Calculated properties

Calculations on Mn3N (space group P6322) with r2SCAN yield an energy above the convex hull of 45 meV atom⁻¹, a cohesive energy of 3.95 eV/atom, a Fermi-level density of states of 0.46 per eV per atom, a Sommerfeld constant without mass enhancement of 4.36 mJ/(mol K²) and a crystal density of 6.29 g/cc. Calculations on ordered Sr0.75Ca0.25 (space group I4/mmm, No. 139) with r2SCAN yield an energy above the convex hull of 23 meV atom⁻¹, a cohesive energy of 1.85 eV/atom, a Fermi-level density of states of 0.84 per eV per atom, a Sommerfeld constant without mass enhancement of 1.97 mJ/(mol K²) and a crystal density of 2.36 g/cc. Calculations on O4Tl3 (space group Fd-3m, No. 227) with r2SCAN yield an energy above the convex hull of 34 meV atom⁻¹, a cohesive energy of 3.26 eV/atom, a Fermi-level density of states of 0.25 per eV per atom, a Sommerfeld constant without mass enhancement of 4.06 mJ/(mol K²), a crystal density of 9.97 g/cc and a formation energy per atom including spin-orbit coupling of -0.697 eV/atom. Calculations on Ba2AgPtO6 (space group I4/m) with r2SCAN yield a vib. entropy (50 K) of 33 J/(mol K), a vib. entropy (100 K) of 95 J/(mol K), a vib. entropy (200 K) of 202 J/(mol K), a vib. entropy (298 K) of 283 J/(mol K), a vib. entropy (600 K) of 443 J/(mol K) and a vib. entropy (1000 K) of 567 J/(mol K). Calculations on amorphous B-C-N (31 at.% C and 8 at.% N, balance B, ρ = 1.539 g/cm³) with r²SCAN+rVV10 (remark: a learned potential made the glass) yield a S_vib at T = 300 K of 1.066 k_B per atom and a ZPVE of 129 meV atom⁻¹. With r2SCAN, we obtain for Fe5Ga (space group Cmmm, No. 65) an isochoric molar heat capacity at 50 K of 22.8 J/(mol K), an isochoric molar heat capacity at 100 K of 76.2 J/(mol K), an isochoric molar heat capacity at 200 K of 123.6 J/(mol K), an isochoric molar heat capacity at 298 K of 136.8 J/(mol K), an isochoric molar heat capacity at 600 K of 146.4 J/(mol K) and an isochoric molar heat capacity at 1000 K of 148.2 J/(mol K). With PBEsol+DMFT, we obtain for ordered W0.25Mo0.75STe (space group P-6m2, No. 187) a Sommerfeld parameter γ of 1.251 mJ/(mol K²). With r2SCAN, we obtain for Fe8Ni (space group I4/mmm, No. 139) an energy above the convex hull of 0.0 meV atom⁻¹, a cohesive energy of 4.71 eV/atom, a Fermi-level density of states of 0.41 per eV per atom, a Sommerfeld constant without mass enhancement of 8.64 mJ/(mol K²) and a crystal density of 8.02 g/cc.